Si4C3Ge (No. 6), under +3.6% shear between [100] and [010] | PET-OMat-S (machine-learned potential) | strain energy 4.790 meV per atom | shear component of the stress tensor 3.374 GPa
Pb7SnIr2 (No. 8), +0.5% biaxial strain parallel to (001) | PET-OMat-S (machine-learned potential) | strain energy 0.401 meV per atom | average in-plane normal stress (+ tensile, − compressive) 0.449 GPa
ZrTi5S8 (Cmmm), +3% uniaxial strain along [001], other dimensions held | r2SCAN meta-GGA (remark: doubtful) | strain energy 8.901 meV per atom
ordered Mg0.25Zn0.75O (No. 215), ε_[001] = -4.5%, uniaxial | DFT (PBEsol) | strain energy 3.877 meV per atom | stress along the uniaxial loading direction (positive for tension) -1.951 GPa
AlPdMg2 (No. 123), ε_[100] = -2.4%, uniaxial | MACE-MPA-0 (machine-learned potential) | strain energy 1.315 meV per atom | stress along the uniaxial loading direction (positive for tension) -0.956 GPa
Cd2KCsSPo2 (No. 8), +1.2% biaxial strain parallel to (001) | DFT (PBEsol) | strain energy 0.948 meV per atom | average in-plane normal stress (+ tensile, − compressive) 0.373 GPa
hexagonal GaInO3, +0.8% biaxial strain parallel to (11-20) | optPBE-vdW | strain energy 1.067 meV per atom | average in-plane normal stress (+ tensile, − compressive) 1.987 GPa
Pd6ZrLa (No. 123), ε_[100] = +1.5%, uniaxial | MACE-MPA-0 (machine-learned potential) | strain energy 1.969 meV per atom | stress along the uniaxial loading direction (positive for tension) 2.389 GPa
SnAg7 (No. 225), +1% biaxial strain parallel to (111) | SevenNet-0 (machine-learned potential) | strain energy 0.919 meV per atom | average in-plane normal stress (+ tensile, − compressive) 0.773 GPa
GaAlN2 (I-42d), +2.4% biaxial strain in the (100) plane | MS-B86bl | strain energy 10.14 meV per atom | average in-plane normal stress (+ tensile, − compressive) 5.813 GPa